{"formula": "ordered MgS0.8Te0.2", "sg": "I-4m2", "xc": "TM", "unit-cell volume [Å³]": 484.3, "number of atoms in the cell": 20, "volume per atom [Å³]": 24.22}
{"formula": "NbWTe4", "sg": "Cm", "xc": "rVV10", "cell volume V [Å³]": 326.0, "number of atoms in the cell": 12}